When a sheet of InGeS₃ (P3̄1m) (1 monolayer) is calculated with HSE06+BSE, the Eb (lowest direct exciton) is 0.719 eV and the E_opt (first bright exciton) is 2.560 eV.